First-principles data

[HSE06 with spin–orbit coupling] MgZn3Se4 in I-42m, holes: highest power factor over relaxation time (300 K) = 7.4 ×10¹⁰ W/(m K² s), highest power factor over relaxation time (600 K) = 25 ×10¹⁰ W/(m K² s), highest power factor over relaxation time (900 K) = 50 ×10¹⁰ W/(m K² s)
[HSE06 with spin–orbit coupling] BaAl2P2 in P21/c, holes in the valence band: highest power factor over relaxation time (600 K) = 19 ×10¹⁰ W/(m K² s), highest power factor over relaxation time (900 K) = 26 ×10¹⁰ W/(m K² s)
[HSE06 with spin–orbit coupling] Ba3Ag2S4 in C2/m, conduction electrons: highest power factor over relaxation time (300 K) = 7.1 ×10¹⁰ W/(m K² s), highest power factor over relaxation time (600 K) = 17 ×10¹⁰ W/(m K² s), highest power factor over relaxation time (900 K) = 27 ×10¹⁰ W/(m K² s)
[HSE06 with spin–orbit coupling] Ag2CO3 in P21/m, electrons: highest power factor over relaxation time (600 K) = 13 ×10¹⁰ W/(m K² s), highest power factor over relaxation time (900 K) = 23 ×10¹⁰ W/(m K² s)
[r²SCAN with spin–orbit coupling] InGeS3 in P-31m, electrons: highest power factor over relaxation time (300 K) = 1.9 ×10¹⁰ W/(m K² s), highest power factor over relaxation time (600 K) = 5.1 ×10¹⁰ W/(m K² s), highest power factor over relaxation time (900 K) = 11 ×10¹⁰ W/(m K² s)
[r²SCAN with spin–orbit coupling] SrScSi4N7 in P63mc, holes in the valence band: highest power factor over relaxation time (300 K) = 21 ×10¹⁰ W/(m K² s), highest power factor over relaxation time (600 K) = 31 ×10¹⁰ W/(m K² s), highest power factor over relaxation time (900 K) = 39 ×10¹⁰ W/(m K² s)
[r²SCAN with spin–orbit coupling] Cs2HgF4 in I4/mmm, conduction electrons: highest power factor over relaxation time (300 K) = 3.3 ×10¹⁰ W/(m K² s), highest power factor over relaxation time (600 K) = 9.3 ×10¹⁰ W/(m K² s), highest power factor over relaxation time (900 K) = 17 ×10¹⁰ W/(m K² s)
[HSE06 with spin–orbit coupling] Ba3As2P in P-62m, holes in the valence band: highest power factor over relaxation time (300 K) = 3.7 ×10¹⁰ W/(m K² s), highest power factor over relaxation time (600 K) = 12 ×10¹⁰ W/(m K² s), highest power factor over relaxation time (900 K) = 19 ×10¹⁰ W/(m K² s)
[HSE06 with spin–orbit coupling] copper vanadium selenide in P-43m, holes in the valence band: highest power factor over relaxation time (with a coefficient of at least 100 microvolt per K, 300 K) = 13 ×10¹⁰ W/(m K² s)
[r²SCAN with spin–orbit coupling] YCuS2 in Pnma, holes in the valence band: highest power factor over relaxation time (300 K) = 11 ×10¹⁰ W/(m K² s), highest power factor over relaxation time (600 K) = 26 ×10¹⁰ W/(m K² s), highest power factor over relaxation time (900 K) = 37 ×10¹⁰ W/(m K² s)
[HSE06 with spin–orbit coupling] HgP2 in Pna21, holes in the valence band: highest power factor over relaxation time (300 K) = 17 ×10¹⁰ W/(m K² s), highest power factor over relaxation time (600 K) = 50 ×10¹⁰ W/(m K² s), highest power factor over relaxation time (900 K) = 76 ×10¹⁰ W/(m K² s)
[r²SCAN with spin–orbit coupling] C3H10CaCl2N2O4 in P-1, conduction electrons (remark: The electrons are so heavy that they may hop rather than move in bands, which the calculation assumes): highest power factor over relaxation time (300 K) = 4.2 ×10¹⁰ W/(m K² s), highest power factor over relaxation time (600 K) = 5.3 ×10¹⁰ W/(m K² s), highest power factor over relaxation time (900 K) = 6.0 ×10¹⁰ W/(m K² s)
[r²SCAN with spin–orbit coupling] BaZnAs2O7 in P21/c, holes in the valence band (remark: The holes are so heavy that they may hop rather than move in bands, which the calculation assumes): highest power factor over relaxation time (300 K) = 4.0 ×10¹⁰ W/(m K² s), highest power factor over relaxation time (600 K) = 4.5 ×10¹⁰ W/(m K² s), highest power factor over relaxation time (900 K) = 4.5 ×10¹⁰ W/(m K² s)
[r²SCAN with spin–orbit coupling] Ba3Mg2Cu2Sb4 in P-3m1, conduction electrons (remark: The undoped crystal's own electrons and holes change the coefficient by 10 μV/K or more up to 10¹⁸ per cm³ at 300 K, up to 10¹⁹ at 600 K and up to 10²⁰ at 900 K, and the second set's often at heavier doping and lower temperature too. Those values, of which some even have their sign reversed, hang on the gap, and on giving electrons and holes the same relaxation time. r2SCAN usually makes a gap too narrow. HSE06 gives these bands a gap of 0.56 eV): highest power factor over relaxation time (300 K) = 16 ×10¹⁰ W/(m K² s), highest power factor over relaxation time (600 K) = 42 ×10¹⁰ W/(m K² s), highest power factor over relaxation time (900 K) = 65 ×10¹⁰ W/(m K² s)
[HSE06 with spin–orbit coupling] lithium orthotitanate in Cmcm, conduction electrons (remark: The electrons are so heavy that they may hop rather than move in bands, which the calculation assumes): highest power factor over relaxation time (300 K) = 10 ×10¹⁰ W/(m K² s), highest power factor over relaxation time (600 K) = 12 ×10¹⁰ W/(m K² s), highest power factor over relaxation time (900 K) = 12 ×10¹⁰ W/(m K² s)
[r²SCAN with spin–orbit coupling] potassium manganate(VII) in Pnma, holes in the valence band (remark: The holes are so heavy that they may hop rather than move in bands, which the calculation assumes): highest power factor over relaxation time (300 K) = 10 ×10¹⁰ W/(m K² s), highest power factor over relaxation time (600 K) = 13 ×10¹⁰ W/(m K² s), highest power factor over relaxation time (900 K) = 13 ×10¹⁰ W/(m K² s)